crystal; space group; case; method; lowest optical phonon at the zone centre (negative if imaginary) [cm⁻¹]; mean electronic relative permittivity; long-wavelength refractive index (mean over directions); birefringence (extraordinary less ordinary index); observed
quicklime (CaO); #194; -0.75% equibiaxial strain in (0001); DFT (PBEsol); 185.7; 3.940; 1.985; 0.057; "unstrained CaO (Fm-3m): refractive index = 1.837 (single crystal, at 589 nm, 298 K); unstrained CaO (rocksalt, Fm-3m): electronic permittivity = 3.33"